{"compound": "AlCoV", "space_group": "Cmcm", "method": "r²SCAN", "lightness (L*)": 78, "CIELAB a*": 2, "colour coordinate b*": 3, "metric chroma C*ab": 4}